DFT-r2SCAN predicts that La3Ag4Ga2 (C2/m) has a volume per atom of 24.3 Å³ per atom.
PET-OMat-S (machine-learned potential) predicts that MoRu2Co (#123) has a volume per atom of 13.4 Å³ per atom.